DFT results

| crystal | space group | functional | ρ × λ (worst axis) [×10⁻¹⁶ Ω m²] |
|---|---|---|---|
| BaCaMg2Ga2 | P-3m1 | r2SCAN | 28.8 |